First-principles data

| Crystal | Symmetry | Method | Remark | Magnetic moment per formula unit [μB] |
|---|---|---|---|---|
| triclinic Na2C3O7 | P-1 | DFT-PBEsol | - | 0.00 |
| ZrI2 | Pnma | vdW-DF3-opt2 | - | 0.00 |
| rhombohedral Zr4ScTe8 | R-3m | DFT-r2SCAN | - | 0.00 |
| BaMnB2O5 | P21/c | DFT-r2SCAN | - | 0.00 |
| LaCu2Ga2 | I4/mmm | DFT-PBEsol | - | 0.00 |
| K3AlP2 | Ibam | DFT-r2SCAN | - | 0.00 |
| monoclinic magnesium manganese silicate | Pc | DFT-PBE | - | 0.00 |
| cubic Pt4Zr3Sb4 | P-43m | DFT-r2SCAN | - | 0.00 |
| hexagonal SnRhLa | P-62m | DFT-r2SCAN | - | 0.00 |
| Fe13Pt3 | Pm-3m | DFT-r2SCAN | - | 39.01 |
| tetragonal In5Hg2Gd | I4/mmm | DFT-r2SCAN | - | 0.00 |
| Y2ScNi9 | R-3m | DFT-r2SCAN | - | 2.03 |
| hexagonal Ru3Fe | P-6m2 | DFT-r2SCAN | - | 0.00 |
| orthorhombic NiFe2 | Cmmm | DFT-PBE | another spin order may be lower | 5.73 |
| EuO | Fm-3m | revPBE | - | 6.99 |
| MnPdGa | P63/mmc | DFT-PBE | - | 3.6 |